Calculated properties

| Crystal | Space group | Theory | Remark | Net magnetic moment per formula unit [μB] |
|---|---|---|---|---|
| C2 Cr1 Ta1 | R-3m | PBEsol | another spin order may be lower | 1.59 |
| Ga1 In2 Na1 | Pnma | r²SCAN+rVV10 | - | 0.00 |